{"formula": "Pb2CrO4", "sg": "#139", "case": "using the Ba2CrO4 cell parameters", "xc": "PBEsol+DMFT", "electronic heat capacity coefficient γ [mJ/(mol K²)]": 107.80}
{"formula": "Co4Pt5", "sg": "#139", "xc": "PBEsol+DMFT", "electronic heat capacity coefficient γ [mJ/(mol K²)]": 130.41}
{"formula": "Ni3Te4", "sg": "R-3m", "xc": "PBEsol+DMFT", "electronic heat capacity coefficient γ [mJ/(mol K²)]": 14.140}
{"formula": "NiAg7", "sg": "#225", "xc": "PBEsol+DMFT", "electronic heat capacity coefficient γ [mJ/(mol K²)]": 8.168}
{"formula": "Mo2Al3", "sg": "#139", "case": "under an applied pressure of 4.5 GPa", "xc": "PBEsol+DMFT", "electronic heat capacity coefficient γ [mJ/(mol K²)]": 6.640}
{"formula": "Sr2RhZnN", "sg": "#123", "xc": "PBEsol+DMFT", "electronic heat capacity coefficient γ [mJ/(mol K²)]": 5.300}
{"formula": "NiVO4", "sg": "C2/m", "case": "+3% uniaxial strain along [010], other dimensions held", "xc": "PBEsol+DMFT", "electronic heat capacity coefficient γ [mJ/(mol K²)]": 19.062}
{"formula": "SrNiAl2 (11-20) surface", "sg": "#160", "case": "4.2 Å thin film", "xc": "PBEsol+DMFT", "electronic heat capacity coefficient γ [mJ/(mol K²)]": 8.372}
{"formula": "rock-salt NbC", "sg": "#225", "case": "strained +3.6% in shear between [110] and [001]", "xc": "PBEsol+DMFT", "electronic heat capacity coefficient γ [mJ/(mol K²)]": 1.836, "expt.": "unstrained NbC (Fm-3m): Sommerfeld coefficient 2.6 mJ/(mol K²) (low-temperature specific heat)"}
{"formula": "V3Cu", "sg": "#65", "xc": "PBEsol+DMFT", "electronic heat capacity coefficient γ [mJ/(mol K²)]": 10.924}
{"formula": "IrRu3", "sg": "#194", "xc": "PBEsol+DMFT", "electronic heat capacity coefficient γ [mJ/(mol K²)]": 8.352}
{"formula": "Hf8Co2MgAg", "sg": "I4/mmm", "xc": "PBEsol+DMFT", "electronic heat capacity coefficient γ [mJ/(mol K²)]": 27.48}